Computed values

crystal & symmetry & system & method & remark & result \\
\hline
YAgSeS & #4 & electron carriers & r2SCAN+SOC & - & highest power factor over relaxation time (with a coefficient of at least 100 microvolt per K, 300 K) 2.7 ×10¹⁰ W/(m K² s); highest power factor over relaxation time (with a coefficient of at least 100 microvolt per K, 600 K) 34 ×10¹⁰ W/(m K² s) \\
CaLaCrTiO₆ & #7 & at 600 kelvin & r2SCAN+U & - & frequency below which heat is carried in 100 nm grains (50%) 72 cm-1; frequency below which heat is carried in 100 nm grains (90%) 367 cm-1 \\
Ba₃Ir(CN)₃ & #176 & - & r2SCAN meta-GGA & - & bulk over shear modulus 2.54; longitudinal sound speed 4.00 km/s; transverse sound speed 2.03 km/s; mean sound speed 2.28 km/s; Debye temperature 244 K; minimum lattice thermal conductivity 0.58 W/(m K) \\
NiFeF₄ (nickel iron fluoride) & #65 & - & r2SCAN+U & - & volume 11.7 Å³ per atom \\
Fe(H₃PO₄)₂(H₂PO₄)₂ & #2 & - & HSE06 hybrid DFT & - & calculated band gap 4.42 eV \\
intermetallic Zr₂V₃Ru & #194 & - & r2SCAN meta-GGA & - & rms displacement at 298 K (Zr, c) 0.068 Å; rms displacement at 298 K (Zr, perpendicular to c) 0.067 Å; rms displacement at 298 K (V, c) 0.077 Å; rms displacement at 298 K (V, perpendicular to c) 0.071 Å; rms displacement at 298 K (Ru, c) 0.065 Å; rms displacement at 298 K (Ru, perpendicular to c) 0.062 Å \\
zinc-blende GaSb & F-43m & Ga on Sb's site & HSE06 hybrid DFT & - & net spin moment (charge -2) 0 μB \\
Cs₂SiTe₄ & #12 & - & r2SCAN+rVV10 & - & elastic constant (C46) -1.5 GPa \\
Hg₂AlSbCl₄ & #60 & - & r2SCAN+rVV10 & - & calculated band gap 1.58 eV \\
GaAl2N3 & Cmc21 & - & r2SCAN+rVV10 & - & volume 10.7 Å³ per atom \\
ZnBe₃Te₄ (zinc beryllium telluride) & #31 & - & HSE06 hybrid DFT & - & volume 23.9 Å³ per atom \\
intermetallic VAu₂ & #71 & - & HSE06 hybrid DFT & not the ground state; doubtful: it relaxed to a cell whose proportions differ from the given one's by over 8% & bulk modulus 111 GPa \\